Task: estimate the r²SCAN+rVV10 shifted to the HSE06 gap result for PaZrI<sub>6</sub> [P-31m].
Answer: theoretical E<sub>onset</sub> − E<sub>g</sub> 0.38 eV, direct optical absorption onset E<sub>onset</sub> at 10 μm⁻¹ 2.13 eV and maximum theoretical PV efficiency for a 0.5-micrometer-thick absorber (direct absorption only) 22.1 %

Q: What does HSE06 give for ZnSnN<sub>2</sub> (zinc tin nitride) [P-4m2]?
A: The theoretical smallest direct gap is 1.10 eV.